Simulation summary

| Compound | Space group | Case | Theory | Formation energy (charge +1, Fermi level at VBM) [eV] | Formation energy (charge -1, Fermi level at VBM) [eV] |
|---|---|---|---|---|---|
| BeCdS2 | Pna2_1, no. 33 | substitutional Cl impurity at the S site, 4a position (0.05, 0.6, 0.66), optimal growth conditions for forming this defect | r2SCAN with HSE06 band edges | -1.35 | 4.92 |